DFT results

| crystal | symmetry | functional | remark | result |
|---|---|---|---|---|
| I2 K4 Te1 | P-3m1, #164 | r2SCAN+rVV10 | - | unit-cell volume (Z = 1) 345.9 Å³ |
| C6 Ir2 Ti7 | R-3m, #166 | DFT-r2SCAN | - | unit-cell volume (hexagonal axes, Z = 3) 501.8 Å³ |
| In1 Sb1 Sn1 | P3m1, #156 | DFT-PBEsol | - | unit-cell volume (Z = 1) 85.38 Å³; volume per atom 28.46 Å³ |
| Be2NiO3 | P42/mmc | DFT-r2SCAN | - | unit-cell volume (12 atoms) 93.12 Å³; volume per atom 7.760 Å³ |
| Bi1 Pb1 Rh4 Y2 | R-3m, #166 | DFT-r2SCAN | - | unit-cell volume (hexagonal axes) 454.8 Å³; number of formula units Z 3 |
| Hf1 Se2 | P6_3/mmc, #194 | optB88-vdW | - | unit-cell volume 154.8 Å³; number of formula units Z 2; volume per atom 25.80 Å³ |
| Cl6 Na1 Rb1 Zr1 | P-31c, #163 | r2SCAN+rVV10 | - | unit-cell volume 559.4 Å³; number of formula units Z 2 |
| Al1 Pd12 Y4 | Im-3m, #229 | DFT-r2SCAN | - | unit-cell volume (34 atoms) 588.9 Å³; volume per atom 17.32 Å³ |
| In2TeSe | R3m | DFT-PBEsol | - | unit-cell volume (hexagonal axes) 325.6 Å³; number of atoms in the cell 12; volume per atom 27.13 Å³ |
| Mg5 Pb1 S1 Se5 | R3, #146 | DFT-PBEsol | - | unit-cell volume (hexagonal axes, 36 atoms) 972.6 Å³; volume per atom 27.02 Å³ |
| Mn1 Ni2 O6 Rh1 | R3, #146 | DFT-r2SCAN | - | unit-cell volume (hexagonal axes) 288.0 Å³; number of formula units Z 3; volume per atom 9.600 Å³ |
| LaYO4 | Cm | BLYP | - | unit-cell volume (Z = 2) 178.2 Å³ |
| Bi2 Ga1 In1 | I-42d, #122 | PET-OMat-S (machine-learned potential) | - | unit-cell volume (16 atoms) 591.5 Å³ |
| Al8 As1 B2 P2 Sb7 | Pm, #6 | MACE-MPA-0 (machine-learned potential) | - | unit-cell volume 496.2 Å³; number of atoms in the cell 20; volume per atom 24.81 Å³ |
| Ge1 Ni1 | I4_1/amd, #141 | HISS | - | unit-cell volume (8 atoms) 99.27 Å³ |
| cubic LaCuO3 | - | DFT-r2SCAN | - | unit-cell volume (Z = 1) 56.65 Å³ |
| Cu1 Pt1 | Pmma, #51 | EAM (force field) | doubtful: it relaxed to a cell whose proportions differ from the given one's by over 8% | unit-cell volume (Z = 2) 50.85 Å³ |
| Al1 As4 Ga1 In1 V1 | Pm, #6 | DFT-r2SCAN | - | unit-cell volume 194.8 Å³; number of formula units Z 1; volume per atom 24.35 Å³ |
| YGaO3 | R32 | DFT-r2SCAN | - | unit-cell volume (hexagonal axes) 361.0 Å³; number of atoms in the cell 30; volume per atom 12.03 Å³ |
| Cs4 Sn2 Te7 | C2/c, #15 | r2SCAN+rVV10 | - | unit-cell volume (52 atoms) 2371 Å³ |
| As1 Fe1 O6 Sr2 | Fm-3m, #225 | DFT-r2SCAN | - | unit-cell volume 455.6 Å³; number of formula units Z 4; volume per atom 11.39 Å³ |
| α-quartz SiO2 | P3_221, #154 | DFT (LDA) | - | unit-cell volume 103.3 Å³; number of formula units Z 3 |
| Mn6 P2 Sn4 Zr1 | P6/mmm, #191 | DFT-r2SCAN | - | unit-cell volume (Z = 1) 234.1 Å³ |
| NbTaCSi | P4/mmm | MACE-MPA-0 (machine-learned potential) | - | unit-cell volume 55.51 Å³; number of atoms in the cell 4 |